DFT results

formula; symmetry; theory; result
Ca₂Au₂Zn; Immm, orthorhombic; r²SCAN; "quadrupole coupling size (Zn) 19.7 MHz; highest NQR line (Zn) 5.89 MHz"
La2NiRhO6; C2/m; r2SCAN+U; "quadrupole coupling size (Ni) 0.907 MHz; highest NQR line (Ni) 0.466 MHz; field gradient Vzz (Rh) -17.0 ×10²¹ V/m²; field gradient's asymmetry (Rh) 0.02"